First-principles data

When Ba2RhIr3Sn4 (P-4m2) is calculated with r2SCAN meta-GGA, the 5s orbital population per Sn atom (occupied states) is 1.5, the Sn 5s-band center vs. EF (occupied states) is -7.77 eV, the 5p orbital population per Sn atom (occupied states) is 2.8 and the Sn 5p-band center vs. EF (occupied states) is -3.27 eV.
When Ag₂Cl₄LiNa (Pmn2₁, No. 31) is calculated with r²SCAN+rVV10, the 4d orbital population per Ag atom (occupied states) is 9.9, the occupied Ag 4d band centre relative to the VBM is -2.42 eV, the 3p orbital population per Cl atom (occupied states) is 5.7 and the occupied Cl 3p band centre relative to the VBM is -3.54 eV.